r²SCAN+rVV10 predicts that La2MnScSe6 in P21/c has an average net Bader charge per La atom of 1.86 e, an average net Bader charge per Mn atom of 1.21 e, an average net Bader charge per Sc atom of 1.77 e and an average net Bader charge per Se atom of -1.12 e.

r²SCAN+rVV10 predicts that BaAg$_2$SeS in I4cm has an energy separation between the two highest valence bands of 0.00 eV.

r2SCAN predicts that Sr2CuNSe in P4/mmm has an in-plane (ab) electron effective mass of 0.75 m₀ and a m$_e$*[001] of 0.19 m₀.

r2SCAN predicts that BaPtCuZn in R3m has a density of states at the Fermi energy of 0.40 per eV per atom.

r2SCAN predicts that BaIrCu$_2$ in R3m has a reflectance trough wavelength of 610 nm and a R$_{min}$ at the reflectivity dip of 47 %.

r2SCAN predicts that La3AmZr4O14 in #166 has a μ_0M_s of 0.22 T.

DD-RSH-CAM predicts that a Fe atom occupying an In lattice site in chalcopyrite AgInS$_2$ in I$\bar{4}$2d has a ZPL energy for hole capture by the -1 charge state of 1.29 eV, a reorganisation energy λ for hole capture by a centre of charge -1 of 0.35 eV, a mean phonon energy of the q → q + 1 hole-capture transition with q = -1 of 40 meV and a luminescence peak if a centre of charge -1 captures a hole radiatively of 0.94 eV.

r²SCAN+rVV10 gives the Ga(010)/baddeleyite-structured ZrO$_2$(001) interface an interface distance d$_{int}$ of 1.66 Å.

r2SCAN predicts that Ca$_5$Si$_2$N$_6$ in C2/m has a conduction-band Fröhlich electron–phonon coupling constant of 3.22, a polaron binding energy for electrons of 174 meV, a hole Fröhlich coupling constant of 3.55, a binding energy of the hole polaron of 191 meV, a m* (hole polaron) of 3.6 m₀ and an averaged LO-phonon energy E$_{LO}$ of 51 meV.

r2SCAN predicts that L12 Ni3Ge in Pm-3m has a net magnetic moment μ of 0.00 Bohr magnetons per atom.

r²SCAN+rVV10 gives CoTaSe$_4$ in Pmn2$_1$ a first-neighbor distance r(Co–Se) of 2.36 Å and a first-neighbor distance r(Ta–Se) of 2.42 Å.

r2SCAN predicts that U$_3$TiGe$_5$ (21$\bar{3}$0) in P6$_3$/mcm has a specific surface energy of 1.39 J/m2.

r²SCAN+rVV10 gives Sb$_3$Te$_5$ in P2$_1$/m an average volume per atom of 33.5 A^3/atom.

r²SCAN with HSE06 band edges gives a Sn atom occupying a Te lattice site in gamma-TeO$_2$ in P2$_1$2$_1$2$_1$ (optimal growth conditions for forming the defect) (remark: further charges may be stable) a defect formation enthalpy with the Fermi energy at midgap of 2.56 eV.

r²SCAN+rVV10 predicts that RuOF$_2$ in Immm has a net magnetic moment μ of 0.00 Bohr magnetons per atom.

r2SCAN gives La2Rh2GeSi in P4mm a 11 component of the elastic stiffness tensor in Voigt notation of 146 GPa, a 12 component of the elastic stiffness tensor in Voigt notation of 61.6 GPa, a 13 component of the elastic stiffness tensor in Voigt notation of 45.2 GPa, a 33 component of the elastic stiffness tensor in Voigt notation of 47.1 GPa, a 44 component of the elastic stiffness tensor in Voigt notation of 28.1 GPa and a 66 component of the elastic stiffness tensor in Voigt notation of 91.5 GPa.

r2SCAN gives MnFeAl2 in Pmmm a n(Mn 3d) per atom summed over filled states of 5.8, a centre of gravity of the occupied Mn 3d states with respect to the Fermi energy of -2.80 eV, a n(Fe 3d) per atom summed over filled states of 6.9, a centre of gravity of the occupied Fe 3d states with respect to the Fermi energy of -2.37 eV, a n(Al 3p) per atom summed over filled states of 2.4 and a centre of gravity of the occupied Al 3p states with respect to the Fermi energy of -3.98 eV.

r2SCAN predicts that CdMnSnS$_4$ in Imma has a first-neighbor distance r(Cd–S) of 2.49 Å, a first-neighbor distance r(Sn–S) of 2.53 Å and a first-neighbor distance r(Mn–S) of 2.56 Å.

r2SCAN gives Ti$_2$AlO in P6$_3$/mmc an average Bader volume per Ti atom of 11.1 Å3, an average Bader volume per Al atom of 18.8 Å3 and an average Bader volume per O atom of 10.1 Å3.

r2SCAN predicts that YHfIr in Pnma has a density of states at the Fermi energy of 0.79 per eV per atom.

r²SCAN+D3(BJ) gives MoCl$_6$ in P$\bar{3}$1m (pressurized to 1 GPa) a minimum optical phonon frequency ω$_{min}$ at the Γ point (imaginary modes negative) of 82.04 1/cm.

r²SCAN on a learned potential's paths predicts that Zr vacancy diffusion in alpha-Zr (path: the easiest) has a migration energy barrier of 0.68 eV.

r²SCAN with spin–orbit coupling gives Ir2Se3 in R-3c (remark: The undoped crystal's own electrons and holes change the coefficient by 10 μV/K or more up to 10¹⁸ per cm³ at 600 K and up to 10¹⁹ at 900 K, and the second set's often at heavier doping and lower temperature too. Those values hang on the gap, and on giving electrons and holes the same relaxation time. r2SCAN usually makes a gap too narrow. HSE06 gives these bands a gap of 1.07 eV) an electrical conductivity per relaxation time σ/τ of the undoped material at 300 K of 6.6e-05 ×10¹⁸ per Ω m s, an electrical conductivity per relaxation time σ/τ of the undoped material at 600 K of 0.037 ×10¹⁸ per Ω m s and an electrical conductivity per relaxation time σ/τ of the undoped material at 900 K of 0.45 ×10¹⁸ per Ω m s.

r2SCAN gives Bi$_2$S$_2$Se in Immm an E$_f$ of -0.38 eV/atom.

r2SCAN gives Sc$_6$O$_5$ in C2/m a CIELAB lightness L* of 87, a CIELAB a* of 0.00, a CIELAB yellow-blue coordinate b* of 7 and a C* (CIELAB color) of 7.

r²SCAN+rVV10 gives Eu$_3$TaAs$_3$O in Pnma a n(As 4s) per atom summed over filled states of 1.5, a centre of gravity of the occupied As 4s states with respect to the Fermi energy of -10.91 eV, a n(As 4p) per atom summed over filled states of 3.8, a centre of gravity of the occupied As 4p states with respect to the Fermi energy of -2.80 eV, a n(O 2p) per atom summed over filled states of 4.7 and a centre of gravity of the occupied O 2p states with respect to the Fermi energy of -6.20 eV.

PET-MAD-S 1.6 (machine-learned potential) gives Mg$_3$BN$_3$ in P4/mmm (-0.75% biaxial strain parallel to (100)) (remark: without LO-TO splitting) a highest phonon wavenumber at q = 0 (without LO–TO splitting) of 1765 1/cm.

r²SCAN+rVV10 with HSE06 band edges gives a H interstitial in BiGaTe in Cm (optimal growth conditions for forming the defect) a formation energy in the +1 charge state with the Fermi level at the valence band maximum of 0.75 eV, a formation energy in the 0 charge state with the Fermi level at the valence band maximum of 1.98 eV and a formation energy in the -1 charge state with the Fermi level at the valence band maximum of 2.34 eV.

r²SCAN+rVV10 gives an orthorhombic Co$_2$Si(001)/hexagonal Zr$_2$InN(0001) junction an ideal work of separation (W$_{sep}$) of 4.43 J/m2, a d$_{min}$ (film–substrate) of 2.29 Å and a ΔΦ (Co$_2$Si relative to Zr$_2$InN) of 0.22 eV.

r2SCAN gives Tm$_2$Co$_7$B$_3$ in P6/mmm a total mag. moment w/o 4f contribution of 5.69 μB per formula unit and a magnetization excluding 4f moments of 0.49 T.

PBEsol gives MgCdHgTe$_3$ in Cm an average volume per atom of 34.1 A^3/atom.

GW (G0W0@r²SCAN) predicts that MnAlSi in I4mm has a quasiparticle weight at the valence band maximum of 0.69 and a quasiparticle renormalization factor Z at the CBM of 0.71.